{"formula": "ZrTaSi", "sg": "I4/mmm", "xc": "PET-OMAD-S (machine-learned potential)", "conventional cell volume (Z = 4) [Å³]": 213.3}
{"formula": "Bi2 In3 P1", "sg": "P3m1, no. 156", "xc": "DFT-LDA", "conventional cell volume (6 atoms) [Å³]": 197.6}